* cubic Co₂Pt₂O₇ in Fd-3m: r2SCAN+U magnetic moment 4.00 μB per formula unit
* cubic TiCu₇ in Fm-3m: PBEsol magnetic moment 0.66 μB/formula unit
* rhombohedral NaAcSe₂ in R-3m: r2SCAN+rVV10 magnetic moment 0.00 μB/formula unit
* half-Heusler YNiBi in F-43m: r2SCAN+rVV10 magnetic moment 0.00 μB per formula unit
* CuI in Cmcm: optB86b-vdW net magnetic moment 0.00 μB/formula unit
* tetragonal triiron aluminide in I4/mmm: r2SCAN magnetic moment 7.39 μB/formula unit
* tetragonal SrAgO₂ in P4/mmm: r2SCAN net moment per formula unit 0.00 μB
* monoclinic AgHgSCl in P2₁/m: r2SCAN magnetic moment per formula unit 0.00 μB
* rhombohedral Ga₃SbTe₃ in R3m: r2SCAN+rVV10 total spin moment 0.00 μB/formula unit
* Ba2RhIr3Sb4 in P-4m2: r2SCAN magnetic moment 0.70 μB per formula unit
* Fe3CuPtNi7 in Pmmm: HSE06 (remark: another spin order may be lower) total magnetic moment per formula unit 16.40 μB
* MgSc5S6 in P-3m1: r2SCAN magnetic moment 0.00 μB per formula unit